Simulation summary

We ran r²SCAN+rVV10 on Ba4SnP4 (space group P4_2/nmc) and found that its volume is 32.8 Å³ per atom.
When Al2SbAs (space group P4/mmm) (+2.4% [110] uniaxial strain, lateral dimensions fixed) is calculated with GGA-PBEsol, the lowest optical phonon frequency at Γ (imaginary shown as negative) is -86.39 cm-1.